Computed values

r²SCAN predicts that orthorhombic AuGeLaZn₂ [Imm2] has a cell volume (10 atoms) of 199.4 Å³.

PET-OMat-S (machine-learned potential) gives GaAlPSb [R3m] a cell volume (hexagonal axes) of 606.6 Å³ and a number of formula units Z of 6.